First-principles data

orthorhombic Ag3Sn, palladium dissolved at low concentration by r²SCAN (remark: it replaces Ag; with a chemical potential of 0.0 eV for the replaced atom) → solution energy E_sol (elemental solute reference) -0.71 eV
CaIr3Si7 (R-3c), dilute B-on-Si substitution (BSi) by r²SCAN (remark: with a chemical potential of -0.13 eV for the replaced atom) → solution energy E_sol (elemental solute reference) 1.86 eV
Ru2Si (Pnma), tungsten dissolved at low concentration by r²SCAN (remark: it replaces Si; with a chemical potential of -1.32 eV for the replaced atom) → solution energy E_sol (elemental solute reference) -0.12 eV
B4Cr3 (Immm), platinum dissolved at low concentration by r²SCAN (remark: it replaces Cr; with a chemical potential of -0.64 eV for the replaced atom) → solution energy E_sol (elemental solute reference) 0.79 eV